| Crystal | Space group | Case | Method | Result |
|---|---|---|---|---|
| delta-gallium selenide | - | Cl_{Se}, 2a position (0, 0, 0.36), optimal growth conditions for forming this defect | r2SCAN+rVV10 with HSE06 band edges | defect formation energy of the +1 charge state for EF at the valence band edge 0.26 eV; defect formation energy of the 0 charge state for EF at the valence band edge 1.40 eV; defect formation energy of the -1 charge state for EF at the valence band edge 2.63 eV |
| BO2TeY | Cmc21 | - | r2SCAN | ion-clamped dielectric constant 4.62; ionic dielectric constant 5.39; optical index n 2.15; double refraction 0.534; reflectance R (hν < Eg) 0.133; electronic contribution to the polarizability 13.9 Å³ per formula unit |
| Ac2H4Se | R-3m | - | HSE06 | calculated band gap 3.55 eV |
| Ti3Sb | Pm-3m | - | HSE06 | electronic density of states near the Fermi level (within about 0.2 eV) 0.950 states/eV per atom; average vF 2.265 10⁵ m/s |